DFT results

compound  symmetry  case  theory  remark  result
Cs3NaAg2P2  Pm  -  r2SCAN+rVV10  -  formation enthalpy -0.38 eV per atom
CaLaPdGa  Amm2  -  r2SCAN meta-GGA  -  4s-projected electron count per Ga site in the occupied bands 1.4; occupied Ga 4s band center relative to the Fermi level -6.10 eV; 4p-projected electron count per Ga site in the occupied bands 2.6; occupied Ga 4p band center relative to the Fermi level -1.65 eV
Ca₂Cr₃O₈  P1̄  -  HSE06 hybrid DFT  -  computed VBM–CBM gap 2.12 eV
Sc₂MgRh₃  P3̄m1  -  r2SCAN meta-GGA  -  shear modulus μ 65.2 GPa; E 170 GPa; Poisson's ratio σ 0.30; calculated density 7.35 g/cm^3; bulk modulus B 143 GPa; A^U 0.02
ilmenite-type CuVO3  R-3  Cu on V's site  r2SCAN with HSE06 band edges  further charges may be stable  number of unpaired electrons in the -1 charge state 1; number of unpaired electrons in the -2 charge state 2; number of unpaired electrons in the -3 charge state 1; number of unpaired electrons in the -4 charge state 0.00
ScAl₇N₈  Cm  Al_{Sc} defect  DD-RSH-CAM  -  ZPL of the conduction-band-to-defect transition (initial charge state +1) 5.74 eV; Franck-Condon shift d_FC for capture of an electron by a center of charge +1 0.90 eV; ⟨ħω⟩ (e⁻ capture, initial q = +1) 73 meV; Huang–Rhys factor (lower bound) for electron capture in the +1 charge state 12.3; classical barrier for nonradiative electron capture in the +1 charge state 6.55 eV; vertical emission energy for radiative electron capture by the +1 state 4.84 eV
α-PbO2-type SnO2  Pbcn  Ga on Sn's site  r2SCAN with HSE06 band edges  further charges may be stable  ZPL of the conduction-band-to-defect transition (initial charge state 0) 1.77 eV; Franck-Condon shift d_FC for capture of an electron by a center of charge 0 1.13 eV; ⟨ħω⟩ (e⁻ capture, initial q = 0) 51 meV; Huang–Rhys factor (lower bound) for electron capture in the 0 charge state 22.4; classical barrier for nonradiative electron capture in the 0 charge state 0.09 eV
K₂TlAgF₆  P2₁/c  -  r2SCAN meta-GGA  -  computed minimum vertical band gap in the presence of SOC 1.21 eV
ZrTiAu₈  P4/m  -  N12  -  computed VBM–CBM gap 0.00 eV
MnNiS₄  C2/m  sheet, 1 layer  rVV10  -  formation enthalpy -0.42 eV per atom
ScZnGe  Pnma  -  r2SCAN meta-GGA  -  wavelength at the reflectance minimum 440 nm; reflectance at the dip minimum 47 %
GdSi on Si(001), with segregated Pt  -  -  r2SCAN with HSE06 band edges  this method failed its lab check; 4f levels left out  n-type barrier height 0.40 eV; p-type barrier height 0.72 eV
Er4HfAs2Se2S  Immm  -  r2SCAN+rVV10  -  plasma energy (minimum over polarisation directions) 3.85 eV; second-highest principal plasma energy divided by the highest 0.85; α_sol (flat surface) 43 %; daylight transmittance at a film thickness of 10 nm 72 %; −ε′/ε″ (633 nm) 0.94; 633 nm reflectivity 54 %
Zn₃Ga₄  R3̄  -  r2SCAN meta-GGA  -  ρλ along the worst axis 9.22 ×10⁻¹⁶ Ω m²
zinc carbodiimide (ZnCN₂)  R3̄m  -  PET-OMAD-S (machine-learned potential)  -  bulk modulus B 118 GPa
LuNi₂Ge₂  I4/mmm  -  r2SCAN meta-GGA  -  real relative permittivity (n² − k²) at 633 nm -0.87; ε_2 at 633 nm 10
LiY₅Al₃  P6₃/mcm  -  r2SCAN meta-GGA  -  formation enthalpy -0.31 eV per atom
RhSiTe  P2₁/c  holes  r2SCAN + SOC  The undoped crystal's own electrons and holes change the coefficient by 10 μV/K or more up to 10¹⁸ per cm³ at 600 K and up to 10¹⁹ at 900 K, and the second set's often at heavier doping and lower temperature too. Those values hang on the gap, and on giving electrons and holes the same relaxation time. r2SCAN usually makes a gap too narrow. HSE06 gives these bands a gap of 0.95 eV  highest power factor normalised by the relaxation time at 300 K 24 ×10¹⁰ W/(m K² s); highest power factor normalised by the relaxation time at 600 K 63 ×10¹⁰ W/(m K² s); highest power factor normalised by the relaxation time at 900 K 90 ×10¹⁰ W/(m K² s)
BaY₂ZnO₅  Pnma  -  r2SCAN meta-GGA  -  minimum Zn–O interatomic distance 1.97 Å; minimum Y–O interatomic distance 2.29 Å; minimum Ba–O interatomic distance 2.70 Å
ScFeZn₁₁  C2/m  -  r2SCAN meta-GGA  -  computed VBM–CBM gap 0.00 eV
LiLaO₂  P2₁/c  holes  HSE06 + SOC  -  Seebeck coefficient (1e+18 cm⁻³ doping, 900 K) 789 μV K⁻¹; Seebeck coefficient (1e+19 cm⁻³ doping, 900 K) 591 μV K⁻¹; Seebeck coefficient (1e+20 cm⁻³ doping, 900 K) 393 μV K⁻¹; Seebeck coefficient (1e+21 cm⁻³ doping, 900 K) 203 μV K⁻¹
glassy 84SiO₂-16TiO₂ (mol%)  -  -  r2SCAN+rVV10  a learned potential made the glass  mass density (ρ) 2.377 g/cm^3; E 61.870 GPa; average cation coordination number 4.035; mean nearest-neighbour bond distance 1.652 Å; formation energy -3.011 eV per atom
ZnP₂S₆  C2/c  Hᵢ defect, in the growth that favours it most  r2SCAN with HSE06 band edges  -  defect formation enthalpy with the Fermi energy at midgap 0.91 eV
tausonite (strontium titanium oxide)  -  Cl_{O} defect  r2SCAN with HSE06 band edges  further charges may be stable; The perfect crystal gains by a distortion that a defect or a carrier set off in another calculation, so it is probably unstable at 0 K, and these numbers are for the undistorted form  (+1/0) charge transition level above the VBM 3.34 eV; (+1/0) charge transition level below the CBM 0.00 eV
SrTl₂AsP  P1  -  r2SCAN meta-GGA  -  cell volume per atom 29.1 Å3/atom
Ta2VC3  C2/m  -  r2SCAN meta-GGA  -  net spin moment 0.00 μ_B/atom
Na2OsCl6  R-3  -  r2SCAN+rVV10  -  valence-band separation E_v1 − E_v2 within the VBM spin channel 0.42 eV
Ba2Mg5In3  Ibam  -  r2SCAN meta-GGA  -  cell volume per atom 30.2 Å3/atom
AlTiSiN (101̄0)  P6₃mc  4.9 Å film  DFT-LDA  doubtful: a label or description may not fit the structure that was computed  surface electron affinity χ 3.79 eV
ScSbO4  Cmmm  -0.8% uniaxial strain along [010]  HSE06 hybrid DFT  -  computed minimum direct band gap 3.370 eV
triiron silicide (Fe₃Si)  Fm3̄m  -3.6% uniaxial strain along [110]  DFT (PBEsol)  without LO-TO splitting  ω_max(Γ) 380 1/cm
dizinc titanate (Zn₂TiO₄)  Fd3̄m  -  r2SCAN meta-GGA  -  mean onsite force constant of the zinc atoms 139 N/m; mean onsite force constant of the titanium atoms 498 N/m; mean onsite force constant of the oxygen atoms 191 N/m